Calculated properties

crystal & symmetry & method & result \\
\hline
tetragonal DyAgCu$_{4}$ & I$\bar{4}$m2, No. 119 & r2SCAN meta-GGA & unit-cell volume 178.5 Å³; number of formula units Z 2 \\
rhombohedral HgHfCl$_{6}$ & R$\bar{3}$, No. 148 & DFT-LDA & cell volume (hexagonal axes) 551.8 Å³; number of atoms in the cell 24; volume per atom 22.99 Å³ \\
monoclinic TaPtTe$_{4}$ & P2/m, No. 10 & PBE+D3(BJ) & unit cell volume 156.0 Å³; number of atoms in the cell 6; volume per atom 26.00 Å³ \\
trigonal La$_{2}$SbI$_{2}$ & P$\bar{3}$m1, No. 164 & rev-vdW-DF2 & cell volume V (Z = 1) 194.5 Å³ \\
tetragonal CuInSnSe$_{4}$ & I$\bar{4}$, No. 82 & DFT (PBEsol) & unit-cell volume 359.7 Å³; number of atoms in the cell 14 \\
Cd3Hg3S3TeSe2 & P31m & PET-MAD-S 1.6 (machine-learned potential) & conventional cell volume (12 atoms) 341.5 Å³ \\
fcc lanthanum & Fm$\bar{3}$m, No. 225 & r2SCAN meta-GGA & unit cell volume 147.0 Å³; number of atoms in the cell 4 \\
orthorhombic Ta$_{2}$P & Pnnm, No. 58 & r2SCAN meta-GGA & volume of the unit cell 568.8 Å³; number of atoms in the cell 36; volume per atom 15.80 Å³ \\